Calculated properties

MgCd2HgS2Se2 (Pm) | mBEEF | energy of mixing from Cd3HgS2Se2 and Mg3HgS2Se2 in the Pmm2 structure 2.041 meV/atom